MACE-MPA-0 (machine-learned potential) run on FePd [Pm-3m] (remark: not the ground state) finished: ΔEf = 0.06 eV atom⁻¹